{"compound": "Ga2Si2O7", "space_group": "P2_1/c, No. 14", "method": "HSE06", "calculated band gap E_g [eV]": 5.85}
{"compound": "BeCa3N2O", "space_group": "P4/mmm, No. 123", "system": "on the lattice of Sr3BeN2O", "method": "PBEsol", "remark": "without LO-TO splitting", "maximum zone-center phonon frequency (no LO-TO splitting) [cm^-1]": 1067}